[HSE06] FeCs2Se2 (space group #72) (remark: doubtful: the run may have ended in a false, metastable or unconverged electronic or spin state): theoretical VBM–CBM gap = 0.41 eV
[r2SCAN+rVV10] SrLiKBr4 (space group #11): theoretical VBM–CBM gap = 4.81 eV
[HSE06] ZnAu2Sc (space group #225), (110) surface, d_slab = 9.2 Å: theoretical VBM–CBM gap = 0.00 eV
[HSE06] ScK3Br6 (space group #14): theoretical VBM–CBM gap = 4.82 eV
[r2SCAN+rVV10] C7H17NO2Si (space group #4): theoretical VBM–CBM gap = 5.32 eV
[GW (G₀W₀@r2SCAN)] Ga2Te3 (space group #9), start: r²SCAN: theoretical VBM–CBM gap = 1.60 eV [experiment: Ga2Te3 (defect zincblende, F-43m): band gap 1.35 eV]
[r²SCAN] ordered Hf0.5Ti0.5ZrNiSi3 (space group #8): theoretical VBM–CBM gap = 0.00 eV
[r²SCAN] RhNiTeO6 (space group #102): theoretical VBM–CBM gap = 0.18 eV